Simulation summary

1. Cs₃AuF₇ (P4/mbm, no. 127): r²SCAN spontaneous magnetization 0.051 T
2. La₆AuSn₂ (P6̄2m, no. 189): r²SCAN spontaneous magnetization 0.12 T, electron spin polarisation at ε_F 80 %
3. La₅Sn₂Si₂ (Cmce, no. 64): r²SCAN spontaneous magnetization 0.043 T, electron spin polarisation at ε_F 10 %
4. Y₂FeSi (Amm2, no. 38): r²SCAN spontaneous magnetization 0.26 T, electron spin polarisation at ε_F 29 %
5. LaCePt₂Sb₂ (P3m1, no. 156): r²SCAN+rVV10 spontaneous magnetization 0.082 T, electron spin polarisation at ε_F 29 %
6. RbAu₂F₈ (P1̄, no. 2): r²SCAN spontaneous magnetization 0.067 T, electron spin polarisation at ε_F -99 %
7. Li4Ti3V5O16 (P1): r²SCAN+U spontaneous magnetization 0.37 T
8. Ba₅MgAu₂ (I4/mcm, no. 140): r²SCAN spontaneous magnetization 0.002 T, electron spin polarisation at ε_F 26 %